* TiMoRe (No. 63): r2SCAN mean atomic volume 15 Å³/atom